DFT results

| formula | space group | case | functional | remark | result |
|---|---|---|---|---|---|
| Mn4O12P3 | #2 | - | r2SCAN+U | - | energy above the hull (EAH) 36 meV atom⁻¹; calculated density 3.33 g/cm³ |
| B2CaCoFe | #119 | - | r²SCAN | - | density of states at the Fermi level 0.43 per eV per atom |
| In4N2S2Se | #12 | - | PET-OMat-S (machine-learned potential) | - | lowest zone-centre optic mode frequency (negative when imaginary) 36.46 cm⁻¹ |
| MoNb | #74 | - | r²SCAN | - | lightness (L*) 81; color coordinate a* 0.00; colour coordinate b* 0.00; metric chroma C*ab 1 |
| As3La6P2S | #12 | - | r2SCAN+rVV10 | - | heat of formation -1.96 eV atom⁻¹ |
| GeMg2S4 | #62 | Mg_Ge | HSE06 | - | ε(+2/0) − Ev 1.15 eV; Ec − ε(+2/0) 2.35 eV; ε(0/−2) − Ev 1.27 eV; Ec − ε(0/−2) 2.23 eV |
| IK5O2Pd | #123 | - | r2SCAN+rVV10 shifted to the HSE06 gap | - | refractive index extrapolated to infinite wavelength 1.89; electronic dielectric constant 3.57; RI at 589 nm 2.08; Δn (long-wavelength limit) 0.066; birefringence at 589 nm 0.249; E_onset (direct absorption, α = 1/μm) 1.91 eV |
| Na3TlF6 | R3 | gap: G0W0 | the Bethe-Salpeter equation (on r2SCAN's bands) | - | BSE-calculated electron–hole binding energy of the lowest-lying spin-singlet exciton 2.104 eV; energy of the first bright exciton relative to the lowest singlet exciton 280 meV; energy difference ΔE between the first non-dark singlet state and the lowest singlet state 0.000 meV; total oscillator strength per unit volume of the lowest-energy bright exciton 0.46 per nm³; oscillator strength of the first bright exciton along its strongest polarization direction 1.4 per nm³; exciton singlet–triplet splitting 1113.0 meV |
| Hf2Ru5OsAl4 | P-3m1 | (11-20) surface | r²SCAN | on (11−20), with the saddle 0.43 eV below the gas | kinetic barrier to dissociative adsorption of N2 gas with the r2SCAN meta-GGA 0.00 eV |
| Cl3CsSc | #194 | - | r2SCAN+rVV10 | - | Sc local moment 0.12 μB |
| cubic Au(111)/hexagonal InGaO3(0001) | - | - | r2SCAN+rVV10 with HSE06 band edges | this method failed a lab check: a barrier's change between two metals on one substrate | n-type SBH -0.09 eV; p-type SBH 3.39 eV |
| CuGeLa3S7 | #173 | H_i | HSE06 | - | ε(+1/−1) − Ev 1.56 eV; Ec − ε(+1/−1) 1.14 eV |
| MgNb2Co3Bi3 | Cc | - | r²SCAN | - | first-order pressure coefficient of the electronic gap 9.7 meV/GPa; theoretical volume deformation potential of the band gap aV -1.25 eV; theoretical logarithmic volume derivative of the minimum direct bandgap -0.59 eV; bulk modulus 128 GPa |
| Ba3O6Sc2 | #139 | CB electrons | r2SCAN+SOC | - | Seebeck coefficient S at T = 600 K and doping concentration 1e+18 cm⁻³ -602 μV/K; Seebeck coefficient S at T = 600 K and doping concentration 1e+19 cm⁻³ -404 μV/K; Seebeck coefficient S at T = 600 K and doping concentration 1e+20 cm⁻³ -206 μV/K; Seebeck coefficient S at T = 600 K and doping concentration 1e+21 cm⁻³ -42 μV/K |
| C13H14OS | #2 | - | r2SCAN+rVV10 | - | number of electrons in occupied 3p states per S atom 4.3; mean energy of the filled sulfur 3p states measured from the valence band edge -1.26 eV |
| clinopyroxene CaGe2O6Zn | #15 | - | G0W0 with the Bethe-Salpeter equation (from r2SCAN) | - | G0W0-BSE energy of the first direct exciton 5.11 eV; theoretical electron–hole binding energy counted in the optical gap E_opt 0.46 eV |
| C12H8P8 | #2 | - | r2SCAN+rVV10 | - | energy spacing of the two uppermost valence bands 0.00 eV |
| AgCaS3Sc | #11 | v_S, 2e site, x = 0.69, y = 0.25, z = 0.96, in the growth limit that most favours the defect | r2SCAN with HSE06 band edges | further charges may be stable; From another starting structure this defect rearranged the whole cell, so a lower form exists, its energies are upper limits, and its levels may be wrong | energy of defect formation with the Fermi level at the gap centre 1.04 eV |
| PdTeTl | #12 | - | r2SCAN+rVV10 | - | lightness (L*) 77; color coordinate a* -2; colour coordinate b* 0.00; metric chroma C*ab 2 |
| Se7Sn5 | #12 | (100) slab, Sn-terminated, with Se, Se, Sn (out of SnSe) and Se beneath | r2SCAN+rVV10 | - | work function Φ 4.52 eV |
| FeGe2Mn3 | #72 | - | PBEsol+DMFT at 600 K with a fixed double counting | - | proportion of states on the magnetic ions at the poorer edge of the DMFT band gap, defined as 0 if the gap is absent or set by a broad band 0.00 % |
| quadruple perovskite strontium copper titanate | - | - | HSE06 | - | magnitude of the largest Cu magnetic moment within atomic spheres 0.74 μB |
| Rb2NiCl6 | Fm-3m | at 300 K | r2SCAN+U+rVV10 | - | wavenumber below which vibrational modes carry 50% of the heat current 42 cm⁻¹; wavenumber below which vibrational modes carry 90% of the heat current 70 cm⁻¹ |
| Al2GaIn3N6 | #156 | ε_biax = -2.4% in the (0001) plane | optPBE-vdW | - | strain energy per atom 15.19 meV atom⁻¹; average of the two in-plane principal stresses (tension taken as positive) -7.676 GPa |